Calculated properties

When AgNi2VS4 (P-42m) is calculated with DFT-LDA (remark: doubtful: the smearing may have much effect on the result), the density of states within about 0.2 eV of the Fermi energy is 1.186 states/eV per atom and the largest atomic spin magnetic moment is 0.000 μB.
When PbHg2ZnSe4 (lead mercury zinc selenide) (Pm, No. 6) is calculated with DFT (PBEsol), the density of states within about 0.2 eV of the Fermi energy is 0.088 states/eV per atom.
We ran vdW-DF3-opt2 on cubic perovskite BaNbO3 (at 12 gigapascals) and found that its density of states within about 0.2 eV of the Fermi energy is 0.234 states/eV per atom.
We ran DFT-LDA on a film, in (311) orientation, of ytterbium trialuminide (thickness ≈ 8 Å) and found that its density of states within about 0.2 eV of the Fermi energy is 0.494 states/eV per atom.